Simulation summary

Q: What does DFT-r2SCAN give for Sc₆SbAs₂P₃ (C2/m)?
A: The calculated energy band gap is 0.00 eV.

Task: estimate the DFT-r2SCAN result for the point defect Zr_Nb in TaNbMoP₃ (Amm2) (1 in 5).
Answer: lattice parameter a 3.281 Å, lattice constant b 3.301 Å, unit cell dimension c 17.23 Å, average distance from the dopant site to its 6 nearest neighbors 2.577 Å and relative change in volume per atom 1.035 %

Task: estimate the DFT-r2SCAN result for IrPt₂Zn₅ (I4/mmm).
Answer: imaginary part of the interband dielectric function at 3 eV 9.7 and imaginary part of the interband dielectric function at 5 eV 8.1

Q: What does PET-OMAD-S+D3(BJ) (machine-learned potential) give for Lu₃ScSb₄ (Pm3̄m) (+3% uniaxial strain along [111], other dimensions held)?
A: The elastic strain energy is 3.978 meV per atom and the uniaxial stress (tension positive) is 1.663 GPa.

Q: What does r2SCAN+rVV10 give for GeTeSe glass (atomic ratio Ge:Te:Se = 5:88:7) (remark: a learned potential made the glass; this method failed its lab check; its conductivities tend to be low)?
A: The AF thermal conductivity at 600 K is 0.147 W m-1 K-1.

Q: What does DFT-r2SCAN give for ScPtSn (P6̄2m) (remark: has imaginary modes; without LO-TO splitting)?
A: The highest Γ-point phonon frequency is 232 cm⁻¹.

Q: What does r2SCAN+rVV10 give for amorphous C63H22Si9N6 at 2.760 g/cm³ (remark: a learned potential made the glass; the glass is under strong stress)?
A: The scalar pressure P is 17.3 GPa.

Q: What does r2SCAN+U give for Ba₃CrHf₂O₉ (C2/m)?
A: The B/G is 1.55, the longitudinal elastic wave velocity (v_l) is 6.37 km s⁻¹, the transverse sound velocity is 3.75 km s⁻¹, the v_m is 4.16 km s⁻¹, the Debye temperature θ_D is 518 K and the κ_min is 1.4 W m-1 K-1.

Task: estimate the DFT-r2SCAN result for Cs2K3TlF6 (C2/m).
Answer: calculated direct band gap with SOC 4.31 eV

Task: estimate the DFT-r2SCAN result for the neutral point defect Oᵢ in ordered Hf₀.₅Ti₁.₅CN (R3̄m) (32-atom cell, from the pure elements).
Answer: formation energy 2.03 eV

Q: What does DFT-r2SCAN give for hexagonal lanthanum sesquioxide (+2.4% biaxial strain in the (10-10) plane)?
A: The elastic strain energy is 6.143 meV per atom and the average in-plane stress (σ_xx + σ_yy)/2 (tensile > 0) is 2.602 GPa.

Task: estimate the DFT-HSE06 result for half-Heusler HfPtPb.
Answer: calculated energy band gap 1.04 eV

Task: estimate the DFT-r2SCAN result for Ca₂Ir₄Ga₃Ge (P4̄m2).
Answer: bulk modulus K 134 GPa

Q: What does DFT-r2SCAN give for Rb₅Li₆B₁₁O₂₂ (C2) (remark: signs depend on the cell's orientation)?
A: The electro-optic coefficient r41 is 0.73 pm/V, the electro-optic coefficient r12 is 0.73 pm/V, the electro-optic coefficient r52 is -0.55 pm/V, the electro-optic coefficient r61 is 0.27 pm/V, the electro-optic coefficient r22 is -0.08 pm/V and the electro-optic coefficient r43 is -0.07 pm/V.

Q: What does DFT (LDA) give for VReSb₄ (Cm)?
A: The electronic density of states near the Fermi level (within about 0.2 eV) is 0.671 states/eV per atom.

Q: What does r2SCAN+rVV10 give for CsSrPS₄ (P2₁/m)?
A: The average volume per atom is 27.7 A^3/atom.